Simulation summary

Crystal & Space group & Theory & States at the Fermi level [per eV per atom] \\
\hline
MgMnPd2 & I4/mmm & DFT (r2SCAN) & 0.27 \\
ZnMoTiHf & P4mm, No. 99 & DFT (r2SCAN) & 0.85 \\
PtNi$_5$ & Cm, No. 8 & DFT (r2SCAN) & 1.18 \\
LaCaTeSe & R3m, No. 160 & r2SCAN+rVV10 & 0.46 \\
CrNi12Cu3 & P4/mmm & DFT (r2SCAN) & 0.86 \\
Ga$_4$CuBa$_3$ & Pmmn, No. 59 & DFT (r2SCAN) & 0.36 \\
Y3Fe7B2 & R-3m & DFT (r2SCAN) & 0.32 \\
Ru$_2$KO$_6$ & P-31m, No. 162 & DFT (r2SCAN) & 0.19 \\
Co$_2$LaBP & I4mm, No. 107 & DFT (r2SCAN) & 0.70 \\
Sn$_3$RuBa & I4mm, No. 107 & DFT (r2SCAN) & 0.78 \\
Sc5NbCo6 & Immm & DFT (r2SCAN) & 0.33 \\
Th3Pd4 & R-3 & DFT (r2SCAN) & 0.69 \\